* C8H6O4S2W in P-1, at 1 GPa: HSE06+D3 distance from O to its farthest first-shell neighbor 1.148 Å, volume change -8.360 %
* RbTl₅Br₆ in C2/m: r²SCAN+rVV10 stiffness coefficient c44 15.5 GPa, stiffness coefficient c55 15.5 GPa, stiffness coefficient c66 8.8 GPa, stiffness coefficient c15 -9.5 GPa, stiffness coefficient c25 9.5 GPa, stiffness coefficient c35 0.0 GPa
* V2FeCo9 in P4/mmm: DFT-r2SCAN μ0M 1.10 T, spin polarization at the Fermi level -86 %
* ordered Sn₀.₇₅Ge₀.₂₅O₂ in Immm, -1.6% biaxial strain parallel to (001): DFT-HSE06 a-axis length 6.124 Å, unit-cell edge length b 6.501 Å, lattice constant c 6.660 Å, D_calc 6.973 g/cc, mean nearest-neighbor separation 1.936 Å, shortest center-to-vertex distance in the O coordination polyhedron 1.898 Å
* SrPtZnGa2 in I-4m2: DFT-r2SCAN density of states at the Fermi level with spin-orbit coupling 0.46 per eV per atom
* Li3La3In8 in Immm: r²SCAN+rVV10 magnetic moment per atom 0.0 Bohr magnetons per atom
* Tl₃CeBr₂Cl₆ in P2/m: r²SCAN+rVV10 mean Bader basin volume V_Bader of Tl 30.4 Å3, mean Bader basin volume V_Bader of Ce 17.8 Å3, mean Bader basin volume V_Bader of Br 40.9 Å3, mean Bader basin volume V_Bader of Cl 33.3 Å3
* zirconium diselenide/In2Se3-tet bilayer: r²SCAN+rVV10 with HSE06 band edges (remark: this method failed a lab check: barrier for holes) valence band lineup (In₂Se₃-tet measured from ZrSe₂) 0.472 eV
* Ba₂(O₂)F₂ in C2/m: RPA on RPBE's orbitals, for r²SCAN's lowest face RPA surface energy 0.40 J/m²
* CsBiCr₂O₈ in C2/m: DFT-r2SCAN mh* (∥ a) 2.2 m0, hole eff. mass (b direction) 3.4 m0
* Pd₃Te₂ in Cmcm, dilute Cu impurity: DFT-r2SCAN (remark: it replaces Pd; with a chemical potential of -0.27 eV for the replaced atom) enthalpy of solution from the pure element 0.33 eV
* La2Pd2In in Immm: DFT-r2SCAN lanthanum 5d occupation number per atom 2.1, centroid of the occupied La 5d PDOS (EF = 0) -2.10 eV, lanthanum 4f occupation number per atom 0.2, centroid of the occupied La 4f PDOS (EF = 0) -1.83 eV, palladium 4d occupation number per atom 9.2, centroid of the occupied Pd 4d PDOS (EF = 0) -3.21 eV
* Lu3AlO6 in R-3: DFT-r2SCAN averaged Lu self-IFC 289 N/m, averaged Al self-IFC 262 N/m, averaged O self-IFC 205 N/m
* kieserite-type MnSeO₄·H₂O: r²SCAN+U Néel temperature 19 K, mean-field ordering temperature 28 K, ΘCW -31 K, width of the magnon spectrum 3.0 meV, spin-wave velocity along the fastest direction 1.6 km s⁻¹, smallest spin wave velocity 1.1 km s⁻¹
* Zn4P6ON12 in I-43m, at 600 K: DFT-r2SCAN CV per unit volume 3.09 MJ/(m³ K), size of cubic forces relative to harmonic forces in per cent for classical thermal motion 15
* CsAgBr2I in I4/mmm: DFT-PBEsol ΔEf -1.0 eV per atom
* MgNiP in Pnma, (101) slab, NSP calculation: DFT-r2SCAN γ_surf 1.1 J/m²
* NbSbP₂O₁₀ in P4mm: SevenNet-0 (machine-learned potential) (remark: doubtful: the cell and its end members may not have kept one structure) E_mix (ref. NbPO₅ and SbPO₅, both P4/nmm) 3.328 meV atom⁻¹
* In₄NP₂As in Pm: DFT-r2SCAN incompressibility 74 GPa
* CoPtSn₄ in R3̄m: DFT-r2SCAN cobalt 3d occupation number per atom 8.1, centroid of the occupied Co 3d PDOS (EF = 0) -1.51 eV, platinum 5d occupation number per atom 9.0, centroid of the occupied Pt 5d PDOS (EF = 0) -4.05 eV, tin 5s occupation number per atom 1.4, centroid of the occupied Sn 5s PDOS (EF = 0) -7.75 eV
* SrCaCoF6 in P-31c: r²SCAN+U me* (DOS) 37 m0, Nc at 300 K 5.7e+21 cm⁻³, energy separation to the next conduction band of the same spin 0.00 eV, energy separation to the opposite-spin conduction band minimum 0.64 eV, hole DOS effective mass 35 m0, effective density of states at the valence band edge at 300 K 5.2e+21 cm⁻³
* KSrSb in P4/nmm: DFT (LDA) ΔEf -0.8 eV per atom
* RbPbNbSe₄ in P2₁/m: r²SCAN+rVV10 rubidium 4p occupation number per atom 6.0, DOS-weighted average of E − E_VBM over occupied Rb 4p states -10.28 eV, lead 6s occupation number per atom 2.0, DOS-weighted average of E − E_VBM over occupied Pb 6s states -6.87 eV, lead 6p occupation number per atom 1.5, niobium 4d occupation number per atom 3.9
* Ca₃Al₂O₆ in I4/mmm, Fe replacing Al: r²SCAN with HSE06 band edges donor ionization energy (1+/0) 3.22 eV, acceptor ionization energy (0/1-) 2.79 eV, (0/1-) CTL below the CBM 1.41 eV, (1-/2-) CTL above the VBM 3.79 eV, (1-/2-) CTL below the CBM 0.42 eV
* CsMgH₃ in R3̄m, Ho replacing Mg, 6c position, (x, y, z) = (0, 0, 0.38), μi fixed by equilibrium with the crystal's decomposition products: r²SCAN with HSE06 band edges (remark: further charges may be stable) ΔHf (EF = E_VBM + Eg/2) 0.76 eV
* Zr₆C₅ in C2/c: DFT-r2SCAN absorption cross section per unit volume of a small sphere in water from 400 to 700 nm 14 μm²/μm³, absorption cross section per unit volume of a small sphere in water from 700 to 1350 nm 7.3 μm²/μm³
* CsBe₂H₅ in P4₁32: DFT-r2SCAN energy above hull (E_hull) 0.0 meV atom⁻¹, cohesive energy Ec 2.75 eV per atom, D_calc 2.59 g/cc
* K3AsS3 in P213: r²SCAN and r²SCAN+rVV10 (remark: signs depend on the cell's orientation) bare electronic contribution to r41 0.17 pm/V
* Ti₆AgSn₂ in P6̄2m: DFT-PBEsol V/N 18 A^3/atom
* Mg₃HfZn₄ in I4/mmm: DFT-r2SCAN average Bader charge of Mg 1.54 e, average Bader charge of Hf 1.07 e, average Bader charge of Zn -1.42 e
* a-W–Cu–P (56 at.% W, 39 at.% Cu and 5 at.% P): DFT-r2SCAN (remark: a learned potential made the glass; some cells are partly ordered; this method failed its lab check) thermal conductivity (electronic + lattice) at 300 K 5.25 W/(m K), electronic part of the thermal conductivity (κel) at 300 K 4.67 W/(m K), vibrational thermal conductivity at 300 K 0.58 W/(m K)
* La₂Pt₄Zn₃In in P4̄m2: DFT-r2SCAN zinc 3d occupation number per atom 9.9, centroid of the occupied Zn 3d PDOS (EF = 0) -7.39 eV, indium 5s occupation number per atom 1.3, centroid of the occupied In 5s PDOS (EF = 0) -6.03 eV, indium 5p occupation number per atom 2.3, centroid of the occupied In 5p PDOS (EF = 0) -3.41 eV